Compound & Symmetry & System & Theory & Result \\
\hline
K2TaWO6 & Fm-3m & - & r2SCAN+U & absolute local spin moment on W including SOC 0.33 μ_B \\
Nb12IrGa3 & Pmmm & - & r2SCAN & worst-axis ρ$_{0λ}$ 17.1 ×10⁻¹⁶ Ω m² \\
monoclinic ordered Sn$_{0.1}$Si$_{0.3}$Ge$_{0.6}$ & Cm & - & r2SCAN & average nearest-neighbor distance around Ge (CN = 4) 2.453 Å; average nearest-neighbor distance around Si (CN = 4) 2.450 Å \\
tetragonal Mg$_{2}$PRu$_{2}$ & P4/mbm & - & PBEsol & wavenumber of the lowest-lying optical phonon at the Brillouin zone centre (negative if imaginary) 95.21 1/cm \\
triclinic CuN$_{2}$O$_{6}$ & P-1 & at 300 K & r2SCAN+rVV10 & median mean free path (MFP) of heat-conducting phonons 14 nm; median speed of heat-carrying phonons 2.8 km s⁻¹; κ-weighted median phonon relaxation time 4.5 ps \\
monoclinic AgBr$_{6}$K$_{2}$Y & P2$_{1}$/c & - & HSE06 & computed E$_{gap}$ 4.55 eV \\
monoclinic Cl$_{6}$CoInTl & C2 & - & r2SCAN+U+rVV10 & Bader volume averaged over Tl sites 32.9 Å^3; Bader volume averaged over Co sites 10.6 Å^3; Bader volume averaged over In sites 13.6 Å^3; Bader volume averaged over Cl sites 30.8 Å^3 \\
trigonal ordered In$_{0.5}$Ga$_{0.5}$As & P3m1 & on the lattice of InGaSb2 & LDA & wavenumber of the lowest-lying optical phonon at the Brillouin zone centre (negative if imaginary) 55.79 1/cm \\
monoclinic As$_{2}$LaP$_{3}$ & P2$_{1}$/m & arsenic vacancy (V$_{\mathrm{As}}$), in the growth that favours it most & r2SCAN with HSE06 band edges & defect formation enthalpy with the Fermi energy at midgap 0.96 eV \\
Mg2GaCr3S8 & R-3m & at 300 K & r2SCAN & lattice component of thermal conductivity (κ$_{l}$) 11 W m⁻¹ K⁻¹; isotopically pure κ$_{ph}$ 11 W m⁻¹ K⁻¹; lattice thermal conductivity including grain-boundary scattering (100 nm grains) 5.0 W m⁻¹ K⁻¹; phononic thermal diffusivity 5.6 mm²/s; C$_{V}$ 1.92 MJ/(m³ K); anharmonic phonon linewidth as a percentage of phonon frequency (weighted by heat capacity) 0.87 \\
orthorhombic CaCuSr & Cmcm & - & r2SCAN & distance to the convex hull 16 meV per atom; cohesive energy per atom 2.65 eV per atom; density 3.12 g/cc \\
trigonal BiCaCl$_{6}$K & P-31c & - & Boltzmann equation in r2SCAN & mean ratio of phonon line width to phonon frequency at 300 K (DFT-BTE, r2SCAN) 9.55 % \\